Calculated properties

TaCu2Al (P4/mmm)
functional: AM05
volume of the unit cell: 54.44 Å³
number of formula units Z: 1

cubic CsO4Cl (F-43m)
functional: r2SCAN
unit-cell volume (Z = 4): 489.8 Å³
volume per atom: 20.41 Å³

tetragonal lanthanum copper phosphide LaCu<sub>2</sub>P<sub>2</sub> (I4/mmm, no. 139)
functional: PBEsol
volume of the conventional unit cell: 163.5 Å³
number of atoms in the cell: 10

trigonal nickel thorium oxide Ni<sub>2</sub>Th<sub>7</sub>O<sub>12</sub> (P-3m1, no. 164)
functional: r2SCAN
unit cell volume (42 atoms): 638.4 Å³

rhombohedral barium manganese carbonate (R-3c, no. 167)
functional: r2SCAN
unit cell volume (hexagonal axes, Z = 6): 774.0 Å³
volume per atom: 12.90 Å³

iron gallium fluoride FeGaF₅ (C2/m)
functional: r2SCAN+U
conventional cell volume (14 atoms): 175.4 Å³

tetragonal LaNiNb<sub>2</sub>O<sub>7</sub>Cl (P4/mmm, no. 123)
functional: PBEsol
remark: doubtful
cell volume (Z = 1): 171.1 Å³

monoclinic strontium calcium gallium phosphide SrCa<sub>5</sub>Ga<sub>4</sub>P<sub>8</sub> (C2, no. 5)
functional: HSE06
unit cell volume: 822.1 Å³
number of atoms in the cell: 36

orthorhombic gallium aluminum antimonide Ga<sub>4</sub>AlSb<sub>5</sub> (Imm2, no. 44)
functional: optB88-vdW
volume of the unit cell: 610.6 Å³
number of formula units Z: 2
volume per atom: 30.53 Å³

orthorhombic K<sub>2</sub>NaLiZn<sub>2</sub>S<sub>4</sub> (C222, no. 21)
functional: PBEsol
volume of the unit cell: 425.3 Å³
number of formula units Z: 2

BaSr2Ti2O7 (I4/mmm)
functional: r2SCAN
cell volume: 319.4 Å³
number of formula units Z: 2

rhodochrosite (manganous carbonate)
functional: PBE
unit cell volume (hexagonal axes, Z = 6): 315.2 Å³

Ge<sub>2</sub>IrNi<sub>2</sub>PdSi<sub>2</sub> (Pm, No. 6)
functional: r2SCAN
volume of the unit cell: 111.7 Å³
number of formula units Z: 1
volume per atom: 13.96 Å³

TlMnF3 (Pm-3m)
functional: r2SCAN
cell volume (5 atoms): 75.67 Å³

Ta3W5 (Pmmm)
functional: AM05
conventional cell volume: 129.8 Å³
number of atoms in the cell: 8

cubic manganese zinc carbide Mn<sub>3</sub>ZnC (Pm-3m, no. 221)
functional: MACE-MPA-0 (machine-learned potential)
unit cell volume (5 atoms): 57.81 Å³

monoclinic Mn<sub>6</sub>Se<sub>4</sub>TeS (Cm, no. 8)
functional: r2SCAN
cell volume (Z = 2): 631.6 Å³

orthorhombic In<sub>4</sub>N<sub>3</sub>Sb (Pmm2, no. 25)
functional: rVV10
volume of the unit cell: 161.2 Å³
number of atoms in the cell: 8

monoclinic sodium manganese thorium selenide Na<sub>2</sub>MnThSe<sub>4</sub> (P2/m, no. 10)
functional: r2SCAN+rVV10
unit cell volume: 199.4 Å³
number of formula units Z: 1

triclinic zirconium nitride Zr<sub>16</sub>N<sub>17</sub> (P-1, no. 2)
functional: r2SCAN
unit-cell volume (33 atoms): 406.9 Å³

dolomite-type barium titanium borate (R-3, no. 148)
functional: r2SCAN+rVV10
unit-cell volume (hexagonal axes, 30 atoms): 355.5 Å³
volume per atom: 11.85 Å³

Sr2ZrTiO6 (Pmm2)
functional: SevenNet-0 (machine-learned potential)
cell volume V (10 atoms): 138.4 Å³

tetragonal intermetallic ZrTa<sub>2</sub>Al<sub>4</sub> (I4/mmm, no. 139)
functional: SevenNet-0 (machine-learned potential)
unit cell volume: 252.9 Å³
number of formula units Z: 2

orthorhombic hafnium zirconium tin oxide HfZr<sub>2</sub>SnO<sub>8</sub> (Pmm2, no. 25)
functional: PET-OMat-S (machine-learned potential)
cell volume V: 139.4 Å³
number of atoms in the cell: 12
volume per atom: 11.62 Å³